Calculated properties

crystal, space group, system, functional, result
BaSe, "Pm-3m, no. 221", temperature: 300 K, r2SCAN+rVV10, frequency below which heat is carried (50%) 44 cm-1; frequency below which heat is carried (90%) 99 cm-1
O6PaPuRb2, "P4/mmm, no. 123", -, r2SCAN, nearest neighbours (Pu–O) 2.14 Å; nearest neighbours (Pa–O) 2.17 Å; nearest neighbours (Rb–O) 3.03 Å
4H-Ge, "P63/mmc, no. 194", -2.4% [11-20] uniaxial strain, GW (G0W0 from HSE06), calculated band gap 0.71 eV
Mn2O6ScTa, "P1, no. 1", -, r2SCAN+U, magnetic moment 0.00 μB per atom